DFT results

Al1 As1 Ga2 P2 (P3m1, no. 156) | DFT-PBEsol | conventional cell volume (Z = 1) 126.2 Å³ | volume per atom 21.03 Å³
ordered In0.5Al1.5O3 (Cm, no. 8) | MACE-MPA-0 (machine-learned potential) | unit cell volume (20 atoms) 214.6 Å³
trigonal MnBi2Se4 | vdW-DF2 | unit-cell volume (hexagonal axes) 622.3 Å³ | number of atoms in the cell 21 | volume per atom 29.64 Å³
Ge3 Si4 Sn1 (P21/m, no. 11) | GFN1-xTB (tight binding) | unit-cell volume 385.1 Å³ | number of formula units Z 2 | volume per atom 24.07 Å³
Au2 Cu1 In1 (P-6m2, no. 187) | PET-OMAD-S (machine-learned potential) | unit cell volume (Z = 1) 68.13 Å³
Cs1 K1 P1 Rb1 (P-3m1, no. 164) | DFT-r2SCAN | volume of the unit cell 321.1 Å³ | number of atoms in the cell 8 | volume per atom 40.14 Å³
Ge1 Li2 Pb1 S4 (I-42m, no. 121) | DFT-r2SCAN | unit cell volume 334.9 Å³ | number of formula units Z 2
Cr1 Ru1 Ta1 Zr1 (P4mm, no. 99) | OFR2 | volume of the conventional unit cell (Z = 1) 63.43 Å³ | volume per atom 15.86 Å³
Y2Se3 (C2/c) | DFT-PBEsol | unit cell volume (Z = 4) 554.0 Å³
Mo1 Se4 Sr1 (I41/a, no. 88) | DFT-PBEsol | unit cell volume (Z = 4) 684.8 Å³ | volume per atom 28.53 Å³
As1 At1 Cd2 (I-42d, no. 122) | DFT-HSE06 | unit cell volume (Z = 4) 568.4 Å³ | volume per atom 35.52 Å³
Mn3 Nb1 Ti2 (P4/mmm, no. 123) | SCAN | unit cell volume (6 atoms) 79.98 Å³